First-principles data

1. SrZrPd6 (P4/mmm): r²SCAN V/N 17.3 A^3/atom
2. LiBeN (P21/c), N_i: r2SCAN with HSE06 band edges double donor level (+2/+1) above Ev 0.16 eV, double donor level (+2/+1) below Ec 3.74 eV, donor level (+1/0) above Ev 1.09 eV, donor level (+1/0) below Ec 2.81 eV, acceptor level (0/−1) above Ev 2.00 eV, acceptor level (0/−1) below Ec 1.90 eV
3. amorphous 26.7Ta2O5–26La2O3–47.3HfO2 (mol%): r2SCAN+rVV10 (remark: a learned potential made the glass; this method failed its lab check; its conductivities tend to be low) Allen-Feldman thermal conductivity at 300 K 0.701 W/mK, thermal diffusivity α at 300 K 0.309 mm²/s
4. K2Ga2Sn (I4/mmm): r²SCAN absorptive part ε2 of the interband dielectric function averaged from 800 to 2500 nm 14
5. Fe2Ni3 (I4/mmm): MACE-MPA-0 (machine-learned potential) lowest q = 0 optical phonon frequency ν_opt (minus sign if imaginary) 109.8 cm^-1
6. Ba2ZnF6 (Cmce), holes: r2SCAN + spin-orbit coupling (remark: The holes are so heavy that they may hop rather than move in bands, which the calculation assumes) Seebeck coefficient at 600 K and a carrier concentration of 1e+18 cm⁻³ 831 uV/K, Seebeck coefficient at 600 K and a carrier concentration of 1e+19 cm⁻³ 633 uV/K, Seebeck coefficient at 600 K and a carrier concentration of 1e+20 cm⁻³ 434 uV/K, Seebeck coefficient at 600 K and a carrier concentration of 1e+21 cm⁻³ 233 uV/K
7. MgCrRu2 (Fm-3m): r²SCAN bulk elastic modulus 220 GPa
8. Ti3Fe5As4 (Pm): r²SCAN V/N 14.1 A^3/atom
9. K4Nb2Si8O23 (P-1): r2SCAN shifted to the HSE06 gap long-wavelength index of refraction 1.62, ε∞ 2.63, refractive index at 589 nm 1.64, double refraction at long wavelengths 0.045, birefringence Δn at 589 nm 0.048, Abbe number 50
10. Ba2Zn2Ga2Cr7Sn2O22 (P-3m1), at 600 K: r2SCAN+U (remark: metallic, and in good metals electrons carry most of the heat; the lattice part leaves out scattering by electrons, so may be too high) a-axis lattice thermal conductivity 3.7 W/mK, lattice thermal conductivity along [010] 3.7 W/mK, lattice part of the thermal conductivity along c 1.7 W/mK
11. Mg2ZnSeS2 (Cmc21), Li_Zn: HSE (remark: further charges may be stable) acceptor level (0/−1) above Ev 0.63 eV, acceptor level (0/−1) below Ec 3.18 eV
12. Im-3m W(110) on Pm-3m FeCo(110): r2SCAN+rVV10 work of separation 5.49 J m⁻², minimum interfacial distance 2.54 Å, interfacial contact potential -0.229 eV
13. NaSr3FeO6 (R-3c): r2SCAN+U absolute value of eQV_zz/h at the strontium nucleus 64.3 MHz, highest Sr NQR frequency 10.6 MHz, EFG tensor eigenvalue Vzz for Fe -0.051 ×10²¹ V/m², EFG asymmetry (Fe) 0.00, EFG tensor eigenvalue Vzz for O 11.0 ×10²¹ V/m², EFG asymmetry (O) 0.10
14. TlScSnF6 (P3): r²SCAN E(VB) − E(VB−1) 0.36 eV
15. BaCuSnSb (Cmcm): HSE formation energy from the elements -0.58 eV/atom
16. HfGeO4 (hafnium germanate) (Cmmm), +1% biaxial strain in the (001) plane: GGA-PBEsol lowest q = 0 optical phonon frequency ν_opt (minus sign if imaginary) 139.5 cm^-1